First-principles data

compound, space group, functional, result
Bi₂Sn₈HgIr₇Rh₂, "R3̄m, #166", DFT-r2SCAN, "unit-cell volume (hexagonal axes, Z = 3) 1255 Å³"
LaAsO₃, "R3m, #160", DFT-PBEsol, "unit cell volume (hexagonal axes, 15 atoms) 302.0 Å³"